Calculated properties

With PBEsol, we obtain for sinoite (disilicon dinitride oxide) (at 3 gigapascals) a frequency of the lowest Γ-point optical mode (negative values denote imaginary frequencies) of 189.3 cm⁻¹, a directionally averaged lattice thermal conductivity κL at 300 K of 76.33 W/mK and a directionally averaged lattice thermal conductivity at 300 K without isotope scattering of 77.43 W/mK.

With r2SCAN, we obtain for AlNiRuTa [P4mm, No. 99] a frequency of the lowest Γ-point optical mode (negative values denote imaginary frequencies) of 132.6 cm⁻¹.

Calculations on hcp magnesium [P63/mmc, No. 194] (biaxially strained by +2% in the (0001) plane) with r2SCAN yield a frequency of the lowest Γ-point optical mode (negative values denote imaginary frequencies) of 139.2 cm⁻¹.

With CHGNet 0.3.0 (machine-learned potential), we obtain for niccolite (nickel arsenide) (uniaxial strain ∥ [0001]: +1.5%) a frequency of the lowest Γ-point optical mode (negative values denote imaginary frequencies) of 60.23 cm⁻¹.